Simulation summary

DFT-r2SCAN run on O-form P2O5 finished: density = 2.66 g/cm³, energy above competing phases = 7 meV/atom, cohesive energy = 5.11 eV/atom [lab value: density 2.7 g/cm³ (orthorhombic); P4O10 (phase not stated): cohesive energy 1612.8 kcal/mol, or 4.9956 eV per atom (crystalline, atomization enthalpy at 298 K, thermochemical enthalpies)]
DFT-r2SCAN run on orthorhombic KN5 (Cmcm), (001) surface plane finished: surface energy = 0.05 J/m2